Calculated properties

- fcc Co(111) grown on CaF2(111): r2SCAN+rVV10 (remark: this method failed a lab check: work of separation) ideal work of separation (W_sep) 0.48 J/m2